{"formula": "ZnCo2S4", "sg": "Fd-3m", "case": "at 300 K", "xc": "r²SCAN", "median free path (heat carriers) [nm]": 180, "median speed (heat carriers) [km/s]": 3.4, "median lifetime (heat carriers) [ps]": 43}
{"formula": "zinc hexafluorogermanate", "sg": "P-31c, No. 163", "case": "at 600 K", "xc": "r²SCAN", "median free path (heat carriers) [nm]": 9.8, "median speed (heat carriers) [km/s]": 2.5, "median lifetime (heat carriers) [ps]": 3.3}
{"formula": "α-boron suboxide", "case": "at 300 K", "xc": "r²SCAN", "median free path (heat carriers) [nm]": 740, "median speed (heat carriers) [km/s]": 8.3, "median lifetime (heat carriers) [ps]": 80}
{"formula": "Ti3O3N2", "sg": "Cm, No. 8", "case": "at 300 K", "xc": "r²SCAN", "median free path (heat carriers) [nm]": 61, "median speed (heat carriers) [km/s]": 4.4, "median lifetime (heat carriers) [ps]": 10}
{"formula": "Co2Al5", "sg": "P63/mmc", "case": "at 300 K", "xc": "r²SCAN", "median free path (heat carriers) [nm]": 30, "median speed (heat carriers) [km/s]": 4.1, "median lifetime (heat carriers) [ps]": 7.3}
{"formula": "Al2Se2S", "sg": "I4_1md, No. 109", "case": "at 600 K", "xc": "r2SCAN+rVV10", "median free path (heat carriers) [nm]": 36, "median speed (heat carriers) [km/s]": 2.4, "median lifetime (heat carriers) [ps]": 15}
{"formula": "21R-silicon carbide", "case": "at 600 K", "xc": "r²SCAN", "median free path (heat carriers) [nm]": 120, "median speed (heat carriers) [km/s]": 6.9, "median lifetime (heat carriers) [ps]": 17}
{"formula": "NbP2S6", "sg": "P1, No. 1", "case": "at 300 K", "xc": "r2SCAN+rVV10", "median free path (heat carriers) [nm]": 45, "median speed (heat carriers) [km/s]": 2.6, "median lifetime (heat carriers) [ps]": 15}
{"formula": "Ba6Te5S", "sg": "C2/m, No. 12", "case": "at 300 K", "xc": "r2SCAN+rVV10", "median free path (heat carriers) [nm]": 35, "median speed (heat carriers) [km/s]": 1.6, "median lifetime (heat carriers) [ps]": 17}
{"formula": "Ag3(AsO4)2", "sg": "P21/c", "case": "at 300 K", "xc": "r²SCAN", "median free path (heat carriers) [nm]": 17, "median speed (heat carriers) [km/s]": 1.9, "median lifetime (heat carriers) [ps]": 8.8}
{"formula": "Hg2GeSe4", "sg": "I-4, No. 82", "case": "at 300 K", "xc": "r2SCAN+rVV10", "median free path (heat carriers) [nm]": 60, "median speed (heat carriers) [km/s]": 1.5, "median lifetime (heat carriers) [ps]": 32}
{"formula": "BaY2O4", "sg": "Pnma", "case": "at 600 K", "xc": "r²SCAN", "median free path (heat carriers) [nm]": 14, "median speed (heat carriers) [km/s]": 2.8, "median lifetime (heat carriers) [ps]": 4.5}
{"formula": "ordered W0.25Mo0.75Te0.5S1.5", "sg": "P-6m2, No. 187", "case": "at 600 K", "xc": "r2SCAN+rVV10", "median free path (heat carriers) [nm]": 81, "median speed (heat carriers) [km/s]": 2.9, "median lifetime (heat carriers) [ps]": 18}
{"formula": "Cs2SiSe4", "sg": "C2/m, No. 12", "case": "at 300 K", "xc": "r2SCAN+rVV10", "median free path (heat carriers) [nm]": 13, "median speed (heat carriers) [km/s]": 1.3, "median lifetime (heat carriers) [ps]": 7.4}
{"formula": "Lu2O2(O2)", "sg": "C2/m", "case": "at 300 K", "xc": "r²SCAN", "median free path (heat carriers) [nm]": 69, "median speed (heat carriers) [km/s]": 2.7, "median lifetime (heat carriers) [ps]": 23}
{"formula": "ordered SnSe0.5S0.5", "sg": "P2_1/m, No. 11", "case": "at 300 K", "xc": "r2SCAN+rVV10", "median free path (heat carriers) [nm]": 11, "median speed (heat carriers) [km/s]": 1.5, "median lifetime (heat carriers) [ps]": 8.0}